Crystal, Symmetry, Case, Theory, Result
"Zr₂InN(0001) [P6₃/mmc]/SrSnO₃(010) [Pnma] junction, lattice match 2", -, -, r2SCAN+rVV10, shortest distance across the interface 2.08 Å; dipole potential step across the interface 1.23 eV
Cu2SiTe3, Cc, "temperature: 600, bands: hse06, carriers: holes, doping: 19", "strained cells' levels (r2SCAN, without spin-orbit coupling)", hole deformation potential 2.5 eV
monoclinic Ca₂Ag₂SiO₅, "C2, no. 5", -, r2SCAN, formation energy per atom -2.34 eV atom⁻¹
monoclinic SrOBr, "C2/m, no. 12", -, HSE06+D3, softest optical mode frequency at q = 0 (negative if unstable) 58.48 cm^-1